DFT results

formula	space group	method	result
Fe8C	I4/mmm	r²SCAN	unit-cell volume 201.1 Å³; number of formula units Z 2
PbCsI2Br perovskite	P4/mmm	PBE	unit cell volume (Z = 1) 246.1 Å³
AlCuCo	I4mm	MS2	unit cell volume 69.27 Å³; number of atoms in the cell 6
Cu4Pd4Pt	I4/mmm	PET-OMat-S (machine-learned potential)	volume of the unit cell 250.5 Å³; number of formula units Z 2
CaF2-type nickel disilicide	-	PBEsol	unit cell volume (12 atoms) 156.4 Å³; volume per atom 13.03 Å³
NiO	R-3m	MACE-MPA-0 (machine-learned potential)	cell volume (hexagonal axes, Z = 3) 57.54 Å³
Zn4AuPt3	P4/mmm	PET-MAD-S 1.6 (machine-learned potential)	volume of the conventional unit cell 116.7 Å³; number of atoms in the cell 8; volume per atom 14.58 Å³
Cu2MoTi3Zr2	P4mm	r2SCAN+rVV10	conventional cell volume (8 atoms) 134.0 Å³; volume per atom 16.75 Å³